DFT results

Formula	Space group	Method	Result
MgTi3O4	C2/m	r2SCAN+U	unit cell volume 682.2 Å³; number of atoms in the cell 64; volume per atom 10.66 Å³
SrMoN2	P63/mmc	DFT-r2SCAN	conventional cell volume (8 atoms) 98.64 Å³